{"compound": "Ba5N2SeS", "space_group": "Cm", "method": "DFT (PBEsol)", "remark": "doubtful", "average electron effective mass [m_0]": 0.32}
{"compound": "SrAg₂GeSeS₃", "space_group": "P1, triclinic", "method": "r2SCAN meta-GGA", "average electron effective mass [m_0]": 0.27}
{"compound": "MgSeO₄", "space_group": "Pnma, orthorhombic", "method": "r2SCAN meta-GGA", "average electron effective mass [m_0]": 0.56}
{"compound": "CO2-III", "space_group": "Cmce", "method": "r2SCAN+D3(BJ)", "average electron effective mass [m_0]": 0.71}
{"compound": "SrPb₃Ti₄O₁₂", "space_group": "Amm2, orthorhombic", "method": "DFT (PBEsol)", "remark": "doubtful", "average electron effective mass [m_0]": 0.75}
{"compound": "GaGeI₃", "space_group": "Cmcm, orthorhombic", "method": "r2SCAN+rVV10", "average electron effective mass [m_0]": 0.35}
{"compound": "Na₂Ti(PO₄)₂", "space_group": "P-3, trigonal", "method": "r2SCAN meta-GGA", "average electron effective mass [m_0]": 8.10}
{"compound": "InGa₃PAs₂Sb", "space_group": "P1, triclinic", "method": "HSE06 hybrid DFT", "average electron effective mass [m_0]": 0.06}
{"compound": "MgCu₂SiTe₄", "space_group": "I-42m, tetragonal", "method": "OFR2", "remark": "doubtful", "average electron effective mass [m_0]": 0.33}
{"compound": "C₆H₁₈N₈O₆S₂", "space_group": "P-1, triclinic", "method": "r2SCAN+rVV10", "average electron effective mass [m_0]": 2.40}
{"compound": "Y3AlO6", "space_group": "R3", "system": "at 6 GPa", "method": "DFT (PBEsol)", "average electron effective mass [m_0]": 0.59}
{"compound": "Sr2TeSe", "space_group": "R-3m", "method": "r2SCAN+rVV10", "average electron effective mass [m_0]": 0.38}